r²SCAN predicts that CaO7S2 (P-1, No. 2) has a mean on site force constant (Ca) of 138 N/m, a mean on site force constant (S) of 1277 N/m and a mean on site force constant (O) of 394 N/m. r²SCAN+rVV10 gives anti-CdCl2-type Cs2O (R-3m, No. 166) a mean on site force constant (Cs) of 44 N/m and a mean on site force constant (O) of 44 N/m.